compound & space group & functional & result \\
\hline
Hf2RhIr & Cmcm & DFT-LDA & unit cell volume 273.0 Å³; number of formula units Z 4; volume per atom 17.06 Å³ \\
tetragonal V$_5$Mo$_2$ & No. 139 & r2SCAN meta-GGA & unit cell volume (Z = 2) 194.1 Å³; volume per atom 13.86 Å³ \\
monoclinic ScClIBr & No. 5 & DFT-LDA & unit cell volume (16 atoms) 481.5 Å³ \\
zinc-blende MgSe & F-43m & WC & unit cell volume (Z = 4) 209.3 Å³ \\
tetragonal CsBaAs & No. 129 & r²SCAN+rVV10 & unit cell volume 265.9 Å³; number of atoms in the cell 6; volume per atom 44.31 Å³ \\
tetragonal BeMn$_2$Si$_2$O$_7$ & No. 113 & r2SCAN meta-GGA & unit cell volume (24 atoms) 251.5 Å³ \\
triclinic lithium iron(III) pyrophosphate & No. 1 & r²SCAN+U & unit cell volume 252.6 Å³; number of formula units Z 2 \\
BaMn2Sb2 & I4/mmm & r²SCAN+rVV10 & unit cell volume 275.6 Å³; number of atoms in the cell 10 \\
cubic ZrRuMnAl & No. 216 & TM & unit cell volume 239.0 Å³; number of atoms in the cell 16 \\
monoclinic CdTiSi$_2$O$_7$ & No. 5 & revPBE & unit cell volume 262.3 Å³; number of formula units Z 2 \\
monoclinic Cd$_5$ZnTe$_4$Se$_2$ & No. 8 & PET-OMat-S (machine-learned potential) & unit cell volume (24 atoms) 790.7 Å³ \\
trigonal Cd$_3$SeTe$_2$ & No. 156 & vdW-DF2 & unit cell volume (Z = 1) 225.9 Å³ \\